Computed values

Compound; Symmetry; System; Theory; Absolute Seebeck coefficient S(T = 600 K) at doping level N = 1e+18 cm⁻³ [μV K⁻¹]; Absolute Seebeck coefficient S(T = 600 K) at doping level N = 1e+19 cm⁻³ [μV K⁻¹]; Absolute Seebeck coefficient S(T = 600 K) at doping level N = 1e+20 cm⁻³ [μV K⁻¹]; Absolute Seebeck coefficient S(T = 600 K) at doping level N = 1e+21 cm⁻³ [μV K⁻¹]
beta-magnesium molybdate; C2/m; n-type conduction; r2SCAN + spin-orbit coupling; -766; -567; -370; -180
orthorhombic BaZn₂O₃; Immm; mobile holes (h⁺); r2SCAN + spin-orbit coupling; 701; 503; 306; 119